crystal, space group, case, functional, result
CaBeSi2N4, "I-4, no. 82", -, r²SCAN, cell volume per atom 10.3 Å3/atom
In3Ga2AlAs6, "P1, no. 1", "Si on the As site (site 1 of 3), 1 out of 18", HSE, calculated largest energy gap near the Fermi level 0.788 eV; calculated energy gap between occupied and unoccupied states 0.000 eV
MgSe2O7, "P-1, no. 2", at T = 300 K, r²SCAN, "median phonon group velocity (heat-carrying modes, minimum-κ direction) 1.2 km/s"
ordered In0.5Ga0.5P0.5As0.25Sb0.25, "C2, no. 5", superlattice period 1 + 1, SevenNet-0 (machine-learned potential), G_Hill 20.62 GPa; Young's modulus E in the Hill approximation 54.49 GPa; highest Γ-point phonon frequency of the simulation cell 307.7 cm⁻¹; Voigt-Reuss-Hill Poisson ratio ν_VRH 0.321; Vickers hardness predicted by an empirical model 3.114 GPa; polycrystalline longitudinal elastic wave velocity vl 3.977 km/s
Ta6RuRh, "I4/mmm, no. 139", -, r²SCAN, N(EF) including spin-orbit coupling 0.55 per eV per atom; binding energy per atom relative to free atoms (SOC included) 7.36 eV per atom
K2MnGeSe4, "I-42m, no. 121", -, r2SCAN+rVV10, mean net atomic charge of K from Bader analysis 0.80 e; mean net atomic charge of Mn from Bader analysis 1.12 e; mean net atomic charge of Ge from Bader analysis 1.02 e; mean net atomic charge of Se from Bader analysis -0.93 e
Y3TaO7, "P-1, no. 2", -, r²SCAN, elastic stiffness constant C44 83.5 GPa; elastic stiffness constant C55 95.5 GPa; elastic stiffness constant C66 91.9 GPa; elastic stiffness constant C14 5.4 GPa; elastic stiffness constant C15 -3.5 GPa; elastic stiffness constant C16 2.0 GPa
Mn4N3, "I4/mmm, no. 139", -, r²SCAN, bulk modulus B 140 GPa